First-principles data

compound  space group  method  result
V6RuRh  Cmmm, no. 65  r2SCAN meta-GGA  electrons per atom (filled shells, V 3d) 3.9; band centre from the Fermi level (filled shells, V 3d) -1.88 eV; electrons per atom (filled shells, Ru 4d) 7.3; band centre from the Fermi level (filled shells, Ru 4d) -3.53 eV; electrons per atom (filled shells, Rh 4d) 8.2; band centre from the Fermi level (filled shells, Rh 4d) -4.07 eV
weberite-type Na2MgInF7  -  r2SCAN meta-GGA  electrons per atom (filled shells, In 5s) 0.4; band centre from the valence band top (filled shells, In 5s) -3.83 eV; electrons per atom (filled shells, In 5p) 0.5; band centre from the valence band top (filled shells, In 5p) -2.26 eV; electrons per atom (filled shells, F 2p) 5.7; band centre from the valence band top (filled shells, F 2p) -1.16 eV